Pb3ZnS4 [R-3m] | PBEsol | unit cell volume (hexagonal axes): 551.3 Å³ | number of formula units Z: 3 | volume per atom: 22.97 Å³
bct Sn [I4/mmm] | r2SCAN | unit cell volume (2 atoms): 54.64 Å³